Computed values

ScPtPd₂ (P4/mmm) by DFT (PBEsol) → unit cell volume (4 atoms) 61.37 Å³
SrBiSe2F (P4/nmm) by PET-MAD-S 1.6+D3(BJ) (machine-learned potential) → unit cell volume (10 atoms) 248.5 Å³, volume per atom 24.85 Å³
Ge₅C₃ (P3m1) by DFT (PBEsol) → unit cell volume (Z = 1) 123.4 Å³, volume per atom 15.43 Å³
Sr₃CaS₃O (Amm2) by r²SCAN+D3(BJ)-ATM → unit cell volume 385.6 Å³, number of atoms in the cell 16
ordered Ga₀.₂₅Al₀.₇₅N (P3m1) by PET-OMat-S (machine-learned potential) → unit cell volume 87.26 Å³, number of atoms in the cell 8
Zn₃LaAl₈ (P3m1) by r²SCAN+SOC → unit cell volume 225.2 Å³, number of formula units Z 1
SbAsO₄ (I4₁/a) by PET-OMAD-S (machine-learned potential) → unit cell volume (Z = 4) 293.4 Å³
ZrTiSi (P6̄2m) by r2SCAN meta-GGA → unit cell volume 158.4 Å³, number of atoms in the cell 9
In₂GaAs₃ (Imm2) by DFT (PBEsol) → unit cell volume (Z = 2) 315.6 Å³, volume per atom 26.30 Å³
Pt₂NiGa (P4/mmm) by HSE06 hybrid DFT → unit cell volume 55.72 Å³, number of atoms in the cell 4, volume per atom 13.93 Å³
Rb₂TeBr₄I₂ (C2/m) by BEEF-vdW → unit cell volume 767.4 Å³, number of atoms in the cell 18
TiMoAs₂ (Pmc2₁) by r2SCAN meta-GGA → unit cell volume (8 atoms) 133.7 Å³
CsTlAg2Br4 (I222) by SOGGA → unit cell volume (Z = 2) 533.6 Å³, volume per atom 33.35 Å³
SrCu₂Sn₂Bi₄ (P1) by r2SCAN meta-GGA → unit cell volume 2159 Å³, number of atoms in the cell 72
LiMgCl₂Br (P2₁/m) by PET-OMat-S+D3(BJ) (machine-learned potential) → unit cell volume (Z = 2) 213.7 Å³
yttrium oxytelluride (Y₂O₂Te) (I4/mmm) by r²SCAN+rVV10 → unit cell volume 189.5 Å³, number of atoms in the cell 10, volume per atom 18.95 Å³